First-principles data

compound, space group, system, functional, remark, result
Sr2Pt4CuSn3, "P-4m2, no. 115", -, r²SCAN, -, zz component of the Sr electric-field-gradient tensor in its principal axis system 0.90 ×10²¹ V/m²; (V_xx − V_yy)/V_zz at the Sr site 0.84; size of the Sr NMR quadrupolar coupling C_Q 6.61 MHz; frequency of the uppermost Sr NQR line 1.04 MHz; zz component of the Cu electric-field-gradient tensor in its principal axis system 0.79 ×10²¹ V/m²; (V_xx − V_yy)/V_zz at the Cu site 0.00
alpha-BiTaO4, -, "N atom occupying an O lattice site, crystallographic site 8e at (0.08, 0.1, 0.91), synthesis conditions most favoring the defect", r2SCAN with HSE06 band edges, further charges may be stable, "defect formation energy ΔH_D,q (q = +3, E_F = E_V) -1.68 eV; defect formation energy ΔH_D,q (q = +2, E_F = E_V) 0.06 eV; defect formation energy ΔH_D,q (q = +1, E_F = E_V) 1.67 eV; defect formation energy ΔH_D,q (q = 0, E_F = E_V) 3.34 eV; defect formation energy ΔH_D,q (q = -1, E_F = E_V) 4.89 eV"
Ge2As2Te5, "P-3m1, no. 164", -, HSE06 + SOC, -, Seebeck coefficient S of the undoped material at 300 K 17 μV K⁻¹; Seebeck coefficient S of the undoped material at 600 K -12 μV K⁻¹; Seebeck coefficient S of the undoped material at 900 K -36 μV K⁻¹
MgHg2ZnTe4, "Pmm2, no. 25", -, HSE06, -, ρ 6.247 g/cm³; mean NN distance 2.739 angstrom; unit-cell edge length a 4.554 angstrom; lattice parameter b 9.132 angstrom; cell length c 6.399 angstrom; Hg–neighbour distance averaged over the 4 closest atoms 2.834 angstrom